{"formula": "Rb3ClF2", "sg": "Immm", "xc": "r2SCAN+rVV10", "mean atomic volume [Å3/atom]": 27.1}
{"formula": "(001) Sr₄Ru₃O₁₀ surface", "sg": "Cmce, no. 64", "case": "terminated by 3 O, with Sr₄Ru₃O₄ beneath", "xc": "r2SCAN", "out-of-plane displacement of outer oxygen atoms (positive away from the slab centre) [Å]": -0.11}